DFT results

HgGaAlTeSe3 (P1) was studied in PET-OMAD-S+D3(BJ) (machine-learned potential), where its unit cell volume equals 179.0 Å³ and its number of formula units Z equals 1.
Within DFT (LDA), CaCuO2 (Cmcm) is found to have a unit cell volume of 190.7 Å³ and a number of formula units Z of 4.